Within DFT-r2SCAN, W2Ta4Ti5 (space group P-1) is found to have a resistivity times mean free path along worst axis of 16.6 ×10⁻¹⁶ Ω m².

Within r2SCAN+rVV10, Ba5Ag2N2 (space group C2/m) is found to have a resistivity times mean free path along worst axis of 104 ×10⁻¹⁶ Ω m².

Within DFT-r2SCAN, SnTaRu2 (space group I4/mmm) is found to have a resistivity times mean free path along worst axis of 53.7 ×10⁻¹⁶ Ω m².

Within DFT-r2SCAN, MgSi (space group Cmcm) is found to have a resistivity times mean free path along worst axis of 27.2 ×10⁻¹⁶ Ω m².

Al3Ru4B2 (space group P4/mmm) was studied in DFT-r2SCAN, where its resistivity times mean free path along worst axis equals 31.5 ×10⁻¹⁶ Ω m².

Au2AgMg3Sc2 (space group P-4m2) was studied in DFT-r2SCAN, where its resistivity times mean free path along worst axis equals 16.6 ×10⁻¹⁶ Ω m².

SnIrBa2N (space group P4/mmm) was studied in r2SCAN+rVV10, where its resistivity times mean free path along worst axis equals 21.5 ×10⁻¹⁶ Ω m².

GaMoVC (space group P63mc) was studied in DFT-r2SCAN, where its resistivity times mean free path along worst axis equals 64.5 ×10⁻¹⁶ Ω m².

Within DFT-r2SCAN, Pt3BaGeP (space group Cmcm) is found to have a resistivity times mean free path along worst axis of 36.9 ×10⁻¹⁶ Ω m².

Within DFT-r2SCAN, Ga3Ho (space group P63/mmc) is found to have a resistivity times mean free path along worst axis of 24.2 ×10⁻¹⁶ Ω m².

CaHf3N4 (space group P63/mmc) was studied in DFT-r2SCAN, where its resistivity times mean free path along worst axis equals 25.2 ×10⁻¹⁶ Ω m².

Within DFT-r2SCAN, Nb5Si (space group Cmmm) is found to have a resistivity times mean free path along worst axis of 16.5 ×10⁻¹⁶ Ω m².

Within DFT-r2SCAN, Zn5Au7Ca (space group Imm2) is found to have a resistivity times mean free path along worst axis of 14.9 ×10⁻¹⁶ Ω m².

Within DFT-r2SCAN, Al15Mg2Ba2 (space group R-3m) is found to have a resistivity times mean free path along worst axis of 17.5 ×10⁻¹⁶ Ω m².

V2PtTe6 (space group C2/m) was studied in r2SCAN+rVV10, where its resistivity times mean free path along worst axis equals 68.7 ×10⁻¹⁶ Ω m².

Sn2Ga3RhScY2 (space group Amm2) was studied in DFT-r2SCAN, where its resistivity times mean free path along worst axis equals 30.6 ×10⁻¹⁶ Ω m².

Within DFT-r2SCAN, Ag3Y2Ca (space group P4/mmm) is found to have a resistivity times mean free path along worst axis of 17.4 ×10⁻¹⁶ Ω m².

Within DFT-r2SCAN, ordered La4Sn0.5Ge2.5 (space group I-4) is found to have a resistivity times mean free path along worst axis of 894 ×10⁻¹⁶ Ω m².

Au13Si2 (space group P-1) was studied in DFT-r2SCAN, where its resistivity times mean free path along worst axis equals 17.6 ×10⁻¹⁶ Ω m².

Within DFT-r2SCAN, Mg5IrAu2 (space group Pbam) is found to have a resistivity times mean free path along worst axis of 26.7 ×10⁻¹⁶ Ω m².

Y6As2TeSe3 (space group C2/m) was studied in r2SCAN+rVV10, where its resistivity times mean free path along worst axis equals 32.6 ×10⁻¹⁶ Ω m².

SnGaPtCa (space group Cmc21) was studied in DFT-r2SCAN, where its resistivity times mean free path along worst axis equals 25.2 ×10⁻¹⁶ Ω m².

BiBa6Se2Br3 (space group C2/m) was studied in r2SCAN+rVV10, where its resistivity times mean free path along worst axis equals 36.1 ×10⁻¹⁶ Ω m².

ZnCuHf (space group Immm) was studied in DFT-r2SCAN, where its resistivity times mean free path along worst axis equals 14.6 ×10⁻¹⁶ Ω m².